DFT results

Formula; Symmetry; Theory; Mean interband ε2 from 800 to 2500 nm
Al3Mg3PtSi2; P-62m, No. 189; r2SCAN; 16
Mg3Pd2Au3; Pmmm; r2SCAN; 30
PdPtRh; Pmmn, No. 59; r2SCAN; 85
BaTaS3; Pnma; r2SCAN; 0.74
Ge4Ir2Sr3; C2/m, No. 12; r2SCAN; 19
Al2Au8Sn; C2/m, No. 12; r2SCAN; 55
SnZnZr4; P4/mcc, No. 124; r2SCAN; 36
GaInNSr2; P2_1/m, No. 11; r2SCAN+rVV10; 7.7